Simulation summary

the RPA on formation and cohesion (on r2SCAN's orbitals) predicts that tetragonal AlNi6V (P4/mmm, no. 123) has a formation energy by the RPA of -0.32 eV per atom.
HSE06 + SOC gives holes in LiYW2O8 (P2/c) a highest power factor over relaxation time (300 K) of 7.9 ×10¹⁰ W/(m K² s).
DFT (r2SCAN) predicts that the (021) surface of triclinic IrLa8O24Sc7 (P-1, no. 2) has a surface energy of 1.3 J/m².
r2SCAN with HSE06 band edges predicts that P vacancy in RuSi4P4 (P1) (site 1a at 0.16 0.02 0.32) has an emission width at 300 K (electron capture at charge +1) of 0.32 eV.
HISS predicts that Y3GeC (Pm-3m) has a density of states within about 0.4 eV of the Fermi level of 0.368 states/eV per atom and a highest zone-centre vibration of the computed cell of 534.3 cm⁻¹.
DFT (r2SCAN) gives ordered inverse spinel dizinc stannate (P4_122, no. 91) a volume of 12 Å³ per atom.
DFT (r2SCAN) gives trigonal ordered Ba0.5Sr0.5ZnOSe (P3m1, no. 156) a largest Pockels coefficient of 3.30 pm/V, a largest n3r of 28.2 pm/V and a largest n3r over the permittivity along the field of 3.13 pm/V.
DFT (r2SCAN) gives defect chalcopyrite zinc gallium telluride a lowest optical phonon at the zone centre (negative if imaginary) of 61.59 cm⁻¹, a mean lattice thermal conductivity at 300 K of 5.617 W/(m K), a lattice thermal conductivity across the c axis at 300 K of 5.268 W/(m K), a lattice thermal conductivity along the c axis at 300 K of 6.316 W/(m K) and a mean lattice thermal conductivity at 300 K with a single isotope of each element of 5.761 W/(m K).
MACE-MPA-0 (machine-learned potential) gives orthorhombic ordered Ta0.5Nb1.5Ni (Amm2, no. 38) a shear modulus (Hill average) of 35.41 GPa, a Young's modulus (Hill average) of 100.2 GPa, a highest zone-centre vibration of the computed cell of 193.9 cm⁻¹, a Poisson's ratio (Hill average) of 0.414, a longitudinal speed of sound in a polycrystal of 4.879 km/s and a transverse speed of sound in a polycrystal of 1.867 km/s.
r2SCAN+U gives trigonal CrFeIrO6 (P-31c, no. 163) a nearest neighbours (Cr–O) of 1.94 Å, a nearest neighbours (Ir–O) of 1.94 Å and a nearest neighbours (Fe–O) of 2.03 Å.
r2SCAN+rVV10 with HSE06 band edges predicts that interstitial Se in MgCdSe2 (R3m) has a zero phonon line (electron capture at charge +1) of 2.12 eV, a relaxation energy (electron capture at charge +1) of 0.27 eV, a mean phonon energy (electron capture at charge +1) of 29 meV, a lower bound on the Huang Rhys factor (electron capture at charge +1) of 9.1, a classical barrier to nonradiative capture (electron capture at charge +1) of 3.21 eV and an emission peak if radiative (electron capture at charge +1) of 1.85 eV.
DFT (r2SCAN) predicts that tetragonal Cl8CuNa6 (I4/mmm, no. 139) has a distance to the next valence band of its spin of 0.39 eV.
r2SCAN+rVV10 gives Cs2Pd3S4 (Fmmm) an elastic constant (C44) of 10.7 GPa, an elastic constant (C55) of 9.5 GPa and an elastic constant (C66) of 15.6 GPa.
DFT (r2SCAN) predicts that the (001) surface of orthorhombic AsCoTi (Pnma, no. 62) (top layer Co, then As) has a surface energy of 2.2 J/m².
r2SCAN+rVV10 with HSE06 band edges predicts that a vacancy on the Cd sublattice in tetragonal ordered CdSe0.5S0.5 (P-4m2, no. 115) (in the growth environment that most promotes this defect) has a formation energy with Fermi level in mid gap of 1.90 eV.
DFT (r2SCAN) gives rhombohedral Mg3O8PdTl2 (R-3m, no. 166) a bulk modulus of 143 GPa.
hybrid DFT (HSE06) predicts that Ag3SnAs7 (P21/m) has a lattice thermal conductivity in its best direction at 300 K by the Boltzmann equation in HSE06 of 2.53 W/(m K).
r2SCAN+rVV10 gives monoclinic Ag2HgS2SnTe2 (C2, no. 5) an energy above hull of 59 meV/atom, a cohesive energy of 2.92 eV/atom, a density of 6.29 g/cm³ and a formation energy with spin-orbit coupling of -0.206 eV/atom.
DFT (r2SCAN) gives hexagonal Zn3Zr4 (P6/mmm, no. 191) a volume of 19 Å³ per atom.
DFT-PBEsol predicts that KCl (muriate of potash) has a highest phonon at Γ with LO-TO splitting of 205 cm⁻¹ and a LO phonon at Γ of 205 cm⁻¹. In the lab, KCl (Fm-3m) shows a zone-centre LO phonon of 212 cm⁻¹ (derived from TO frequency and measured dielectric constants, Lyddane-Sachs-Teller relation).
G0W0 from r2SCAN gives tetragonal CHf2N (I4_1/amd, no. 141) (start: r²SCAN) a lifetime of electrons at 2 eV by G0W0 of 9.6 fs, an inelastic mean free path of electrons at 2 eV by G0W0 of 9.6 nm, a lifetime of holes at 2 eV by G0W0 of 21.1 fs, an inelastic mean free path of holes at 2 eV by G0W0 of 12.6 nm and an inelastic mean free path of electrons at 5 eV by G0W0 of 1.4 nm.
DFT (r2SCAN) predicts that orthorhombic CaCuLaS2Se (Cmcm, no. 63) has an electron Frohlich coupling of 2.05, an electron polaron binding of 66 meV, an electron polaron mass of 1.5 m_e, a hole Frohlich coupling of 2.49 and a hole polaron binding of 81 meV.
r2SCAN+U gives trigonal CeNb2O8Rb3 (P-3m1, no. 164) an electron mass (in the ab plane) of 1.4 m_e and an electron mass (along c) of 2.8 m_e.
r2SCAN+U gives trigonal FeO8RbS2 (P-3, no. 147) an energy above hull of 0.0 meV/atom and a density of 3.24 g/cm³.
DFT (r2SCAN) gives trigonal Cs3F9PbZn2 (P-3m1, no. 164) a distance to the next valence band of 1.29 eV.
r2SCAN+U shifted to the HSE06 gap predicts that triclinic C6Ca3Fe2MgO18 (P-1, no. 2) has an onset of direct absorption at 1 per μm of 4.52 eV, a calculated onset above band gap of 0.51 eV, an onset of direct absorption at 10 per μm of 6.43 eV, a direct absorption at 589 nm of 0.00 per μm and an efficiency of an ideal solar cell 0.5 μm thick by direct absorption of 0.0 %.
DFT (r2SCAN) gives orthorhombic BiF5Mg (Immm, no. 71) a mean electron effective mass of 0.87 electron masses.
r2SCAN + SOC gives triclinic Ag2BaS3SeSi (P1, no. 1) a undoped Seebeck coefficient with scattering by density of states (600 K) of -599 μV/K and a undoped Seebeck coefficient with scattering by density of states (900 K) of -387 μV/K.
r2SCAN + SOC gives orthorhombic NaBaVO4 (sodium barium orthovanadate) (Cmcm, no. 63) a valence spin splitting of 0.00 meV, a valence spin splitting coefficient α of 0.00 eV Å, a conduction spin splitting of 0.00 meV and a conduction spin splitting coefficient α of 0.00 eV Å.
DFT (r2SCAN) gives the (101) surface of orthorhombic Al2Sn2Sr3 (Immm, no. 71) (top layer half a plane of Sr, then Sn) a surface energy of 0.9 J/m².
DFT-PBEsol gives tetragonal CrFe2Pt9 (P4/mmm, no. 123) a lattice constant a of 3.860 Å, a lattice constant c of 11.59 Å, a density of 18.45 g/cm³, a mean distance to the nearest neighbour of 2.728 Å and a mean distance from Cr to its 12 nearest neighbours of 2.732 Å.
DFT (r2SCAN) gives orthorhombic ordered Hf0.75Ti0.25C (Cmmm, no. 65) an absorption of a small sphere in water (400 to 700 nm) of 15 μm²/μm³ and an absorption of a small sphere in water (700 to 1350 nm) of 6.7 μm²/μm³.